First-principles data

Q: What does MACE-MPA-0 (machine-learned potential) give for tungsten hemicarbide in P-31m, No. 162?
A: The volume of the unit cell (Z = 3) is 114.7 Å³.

Task: estimate the HISS result for CrTa4NbSi6 in P2/m.
Answer: cell volume 198.8 Å³ and number of formula units Z 1

Task: estimate the r2SCAN+rVV10 result for In20O32SnZn3 in P-43m, No. 215.
Answer: unit-cell volume 761.0 Å³ and number of atoms in the cell 56

Q: What does r2SCAN give for DyGaPd in Pnma, No. 62?
A: The unit cell volume is 232.7 Å³ and the number of formula units Z is 4.

Task: estimate the r2SCAN result for O4Rb2SnZn in C2221, No. 20.
Answer: unit cell volume (Z = 4) 585.9 Å³

Task: estimate the PET-MAD-S 1.6 (machine-learned potential) result for ordered Hf0.25Zr0.75Re2 in P3m1, No. 156.
Answer: unit cell volume 208.5 Å³ and number of atoms in the cell 12

Q: What does r2SCAN give for Mo2PtRh in Pmmm, No. 47?
A: The unit cell volume is 59.30 Å³, the number of atoms in the cell is 4 and the volume per atom is 14.82 Å³.

Task: estimate the r2SCAN result for ScSi3Y in Pmma, No. 51.
Answer: volume of the conventional unit cell 189.3 Å³ and number of formula units Z 2

Q: What does LDA give for B3N2P in Imm2, No. 44?
A: The volume of the conventional unit cell is 90.10 Å³ and the number of formula units Z is 2.

Task: estimate the r2SCAN result for V3Te2 in I4/mmm.
Answer: cell volume V 209.7 Å³ and number of formula units Z 2

Task: estimate the PBE result for ordered TaAs0.5P0.5 in P-6m2, No. 187.
Answer: unit cell volume (4 atoms) 66.81 Å³ and volume per atom 16.70 Å³

Q: What does HSE06 give for Co6MnSn3Zr2 in Immm, No. 71 (remark: doubtful)?
A: The volume of the conventional unit cell is 370.4 Å³, the number of formula units Z is 2 and the volume per atom is 15.43 Å³.

Q: What does r2SCAN+rVV10 give for B19 AuCd in Pmma?
A: The cell volume V is 73.72 Å³ and the number of atoms in the cell is 4.

Q: What does r2SCAN give for rock-salt CaTe in Fm-3m?
A: The unit cell volume is 259.9 Å³ and the number of atoms in the cell is 8.

Task: estimate the r2SCAN result for Sr2SeS in P4/mmm.
Answer: volume of the unit cell 117.2 Å³ and number of atoms in the cell 4

Task: estimate the r2SCAN result for Al2O5Zn2 in R3m, No. 160.
Answer: unit cell volume (hexagonal axes, 27 atoms) 274.6 Å³ and volume per atom 10.17 Å³

Task: estimate the r2SCAN+D4 result for Mg4Se5Zn in R-3m, No. 166.
Answer: unit-cell volume (hexagonal axes) 595.4 Å³ and number of formula units Z 3

Task: estimate the PBE result for CrMnTi in P4122, No. 91.
Answer: cell volume (Z = 4) 156.4 Å³

Q: What does PBEsol give for Ga4NiZn in P4/mmm, No. 123?
A: The unit cell volume is 92.76 Å³, the number of atoms in the cell is 6 and the volume per atom is 15.46 Å³.

Q: What does PET-OMat-S (machine-learned potential) give for wurtzite zinc monosulfide in P63mc, No. 186?
A: The cell volume V (Z = 2) is 80.90 Å³.

Q: What does PET-OMat-S (machine-learned potential) give for ordered ScTe0.5Se0.5 in R3m, No. 160?
A: The unit cell volume (hexagonal axes, 12 atoms) is 274.6 Å³ and the volume per atom is 22.88 Å³.

Q: What does HSE06+D3(BJ) give for Al5GaSe6 in Cm, No. 8?
A: The unit cell volume is 572.2 Å³, the number of atoms in the cell is 24 and the volume per atom is 23.84 Å³.

Q: What does SevenNet-l3i5 (machine-learned potential) give for L12 Co3Ti?
A: The unit cell volume (4 atoms) is 46.75 Å³.

Q: What does r2SCAN give for Sr3Ga2N2H in I4/mmm?
A: The volume of the unit cell (Z = 2) is 301.0 Å³.